{"formula": "Ba1 Ge1 S4 Sr1", "sg": "P2₁/m, #11", "case": "[100] axis strained uniaxially by -0.8%", "xc": "hybrid DFT (HSE06)", "longest distance from S to its first shell of neighbours [Å]": 2.211, "mean transverse strain [%]": 0.199}
{"formula": "Co1 Cu2 S4 Sn1", "sg": "Fmm2, #42", "case": "[010] axis strained uniaxially by -1%", "xc": "DFT (PBEsol)", "longest distance from S to its first shell of neighbours [Å]": 2.474, "mean transverse strain [%]": 0.341}